Computed values

Task: estimate the DFT (PBEsol) result for Co2Pt2Ni3 (R-3m) (uniaxial [1-100] strain of -2.4%).
Answer: lattice constant a 2.562 Å, lattice constant c 43.44 Å, density 13.57 g/cm³, mean distance to the nearest neighbour 2.473 Å, shortest distance from Pt to its first shell of neighbours 2.562 Å and longest distance from Pt to its first shell of neighbours 2.642 Å

Task: estimate the HSE06 hybrid DFT result for corundum-type gallium(III) oxide.
Answer: lattice constant a 4.989 Å, lattice constant c 13.46 Å, density 6.437 g/cm³, mean distance to the nearest neighbour 1.926 Å, shortest distance from O to its first shell of neighbours 1.926 Å and longest distance from O to its first shell of neighbours 2.078 Å
Experimentally, Ga2O3 (R-3c) has a = 4.98, c = 13.49 Å (corundum type) and a density of 6.4 g/cm³ (α).